Computed values

Calculations on triclinic AuSb2F12 (P-1) with DFT-HSE06 yield a high-frequency relative permittivity of 2.29, a refractive index of 1.51, a birefringence of 0.074, a normal-incidence reflectance below the band gap of 0.042 and an electronic polarizability volume of 15.0 Å³ per formula unit.